First-principles data

Q: What does r2SCAN + SOC give for tin(II) sulfide (SnS) in Cmcm (remark: The undoped crystal's own electrons and holes change the coefficient by 10 μV/K or more up to 10¹⁹ per cm³ at 900 K, and the second set's often at heavier doping and lower temperature too. Those values hang on the gap, and on giving electrons and holes the same relaxation time. r2SCAN usually makes a gap too narrow. HSE06 gives these bands a gap of 1.31 eV)?
A: The undoped Seebeck coefficient α at 600 K (scattering rate ∝ DOS) is -708 μV K⁻¹ and the undoped Seebeck coefficient α at 900 K (scattering rate ∝ DOS) is -478 μV K⁻¹.

Q: What does HSE06 give for TlInH (thallium indium hydride) in P1?
A: The bandgap calculated with spin–orbit coupling (SOC) is 0.00 eV.

Q: What does r2SCAN+U give for RbMnO2 (rubidium manganese oxide) in P-1?
A: The distance to the convex hull is 0.0 meV atom⁻¹ and the crystal density is 4.16 g cm⁻³.

Q: What does r2SCAN give for HfRh6SiP3 in P-6?
A: The Hf 5d PDOS per atom integrated over occupied states is 2.9, the mean energy of the filled hafnium 5d states measured from the Fermi level is -3.60 eV, the Rh 4d PDOS per atom integrated over occupied states is 8.2, the mean energy of the filled rhodium 4d states measured from the Fermi level is -3.43 eV, the Si 3p PDOS per atom integrated over occupied states is 2.7 and the mean energy of the filled silicon 3p states measured from the Fermi level is -4.86 eV.

Task: estimate the r2SCAN result for Y2Cu2Hg in Cmmm.
Answer: modulus of rigidity 29 GPa and Young modulus 78 GPa

Task: estimate the PET-OMAD-S (machine-learned potential) result for Ca2MoO5 (calcium molybdenum oxide) in C2 (P = 3 GPa).
Answer: atomic volume 14.3 Å^3/atom

Task: estimate the r2SCAN result for LaMnAgSi2 in I-4m2.
Answer: μ_0M_s 0.49 T and P(EF) -39 %

Q: What does r2SCAN+rVV10 give for TlInS2(10-12) (P63/mmc) grown on Ge(100) (Fd-3m), fit 2?
A: The shortest nearest-neighbor distance across the interface is 2.37 Å and the interfacial dipole energy is -0.397 eV.

Task: estimate the r2SCAN+U result for Ba5Sm8Mn4O21 (barium samarium manganese oxide) in I4/m.
Answer: root-mean-square displacement of barium along the c axis at 298 K 0.094 Å, u_rms,⊥c(Ba, 298 K) 0.094 Å, root-mean-square displacement of samarium along the c axis at 298 K 0.064 Å, u_rms,⊥c(Sm, 298 K) 0.065 Å, root-mean-square displacement of manganese along the c axis at 298 K 0.072 Å and u_rms,⊥c(Mn, 298 K) 0.075 Å

Task: estimate the r2SCAN result for CuCrSe2 in R3m.
Answer: main component Vzz of the EFG tensor at Cu -3.40 ×10²¹ V/m², η of the EFG at Cu 0.00, size of the Cu NMR quadrupolar coupling CQ 18.1 MHz, highest nuclear quadrupole resonance frequency of copper 9.05 MHz, main component Vzz of the EFG tensor at Cr -0.024 ×10²¹ V/m² and η of the EFG at Cr 0.00

Q: What does r2SCAN give for tristrontium tungstate (Sr3WO6) in C2/m?
A: The static relative permittivity is 28.4.

Task: estimate the r2SCAN result for Ti2MoCu in P4/nmm (remark: the magnetic order is undecided).
Answer: net magnetization 0.10 Bohr magnetons per atom

Task: estimate the r2SCAN + SOC result for PbAs2O6 in P63/mcm.
Answer: SOC-induced valence-band spin splitting 0.00 meV, α (VB spin splitting) 0.00 eV Å, conduction-band spin splitting 0.00 meV and spin-splitting coefficient αCB 0.00 eV Å

Q: What does r2SCAN+rVV10 with HSE06 band edges give for a film of YNiSb(110) (F-43m) on HfSiO4(101) (I41/amd)?
A: The valence band offset (YNiSb relative to HfSiO4) is 4.51 eV and the conduction band offset (YNiSb relative to HfSiO4) is -2.38 eV.

Task: estimate the PET-OMAD-S (machine-learned potential) result for Au5AgSi (gold silver silicide) in P4/mmm.
Answer: shear modulus (VRH average) 26.49 GPa, VRH Young's modulus 74.77 GPa, elastic stiffness coefficient c11 165.8 GPa, elastic stiffness coefficient c12 127.1 GPa, elastic stiffness coefficient c13 124.9 GPa and elastic stiffness coefficient c33 178.4 GPa

Task: estimate the r2SCAN result for LiSc3Pa3S8 in R-3m.
Answer: average Bader volume per Li atom 3.6 Å³, average Bader volume per Sc atom 10.6 Å³, average Bader volume per Pa atom 21.0 Å³ and average Bader volume per S atom 26.1 Å³

Task: estimate the r2SCAN+rVV10 result for C12H13N3O2S in P-1.
Answer: heat of formation -0.15 eV per atom

Task: estimate the r2SCAN result for Cs2Sc8Ge4N3 in I4/mmm (no spin).
Answer: crystal density 4.34 g cm⁻³, E_coh 4.84 eV per atom and DOS at the Fermi level 0.414 per eV per atom

Q: What does r2SCAN give for intermetallic Hf5ZrIn6 in Immm?
A: The Hf 5d projected DOS at the Fermi level (states/eV per Hf atom) is 0.89, the Zr 4d projected DOS at the Fermi level (states/eV per Zr atom) is 0.92, the In 5s projected DOS at the Fermi level (states/eV per In atom) is 0.023 and the In 5p projected DOS at the Fermi level (states/eV per In atom) is 0.18.

Task: estimate the r2SCAN+rVV10 result for CsRbGd2Te4 (cesium rubidium gadolinium telluride) in P-6m2.
Answer: distance to the convex hull 1 meV atom⁻¹, E_coh 4.16 eV per atom, crystal density 5.64 g cm⁻³ and SOC-corrected formation energy -1.633 eV per atom

Q: What does r2SCAN give for barium molybdate(VI) (BaMoO4) in P21/m?
A: The average net Bader charge per Ba atom is 1.68 e, the average net Bader charge per Mo atom is 2.69 e and the average net Bader charge per O atom is -1.09 e.

Q: What does r2SCAN give for Sc2MgAu2Zn2Al in P-4m2?
A: The Sc 3d PDOS per atom integrated over occupied states is 2.3, the mean energy of the filled scandium 3d states measured from the Fermi level is -2.19 eV, the Au 5d PDOS per atom integrated over occupied states is 9.6, the mean energy of the filled gold 5d states measured from the Fermi level is -5.42 eV, the Zn 3d PDOS per atom integrated over occupied states is 10 and the mean energy of the filled zinc 3d states measured from the Fermi level is -7.73 eV.

Task: estimate the r2SCAN result for intermetallic Ca4Pd2Ga3 in C2/m.
Answer: main component Vzz of the EFG tensor at Pd 6.47 ×10²¹ V/m², η of the EFG at Pd 0.56, size of the Pd NMR quadrupolar coupling CQ 103 MHz and highest nuclear quadrupole resonance frequency of palladium 29.4 MHz

Q: What does r2SCAN give for Cs4TlF5 in I4?
A: The minimum Tl–F interatomic distance is 2.37 Å and the minimum Cs–F interatomic distance is 2.95 Å.

Task: estimate the r2SCAN+rVV10 result for Cs3CdI5 (cesium cadmium iodide) in Pnma.
Answer: minimum Cd–I interatomic distance 2.77 Å and minimum Cs–I interatomic distance 3.70 Å

Task: estimate the r2SCAN result for intermetallic TiVMoIr in F-43m.
Answer: spectral reflectance R(λ) at 450 nm 64 %, spectral reflectance R(λ) at 550 nm 60 %, spectral reflectance R(λ) at 633 nm 63 % and spectral reflectance R(λ) at 650 nm 65 %

Task: estimate the PET-MAD-S 1.6 (machine-learned potential) result for Nb2WSiGe5 in C2.
Answer: atomic volume 15.5 Å^3/atom

Task: estimate the PBEsol result for SnGe3S2Se2 in R3m (at 3 GPa).
Answer: dilatation ΔV/V -5.159 %

Q: What does r2SCAN+rVV10 give for RbAgMgSe2 (rubidium silver magnesium selenide) in Cmme?
A: The atomic volume is 27.9 Å^3/atom.

Task: estimate the PBEsol result for AgCuIn2Te4 (silver copper indium telluride) in I-4 (P = 2 GPa) (remark: without LO-TO splitting).
Answer: highest Γ-point phonon frequency 188 1/cm

Task: estimate the HSE06 result for intermetallic Ta4W in R-3m (-4.5% [11-20] uniaxial strain).
Answer: theoretical band-gap energy 0.00 eV

Task: estimate the HSE06 result for antisite Se on the Zn sublattice in Zn3BeSe4 (zinc beryllium selenide) in P-43m (remark: further charges may be stable).
Answer: (+2/+1) CTL above the VBM 0.23 eV, (+2/+1) CTL below the CBM 2.76 eV, (+1/0) CTL above the VBM 0.64 eV, (+1/0) CTL below the CBM 2.35 eV, (0/-2) CTL above the VBM 1.94 eV and (0/-2) CTL below the CBM 1.05 eV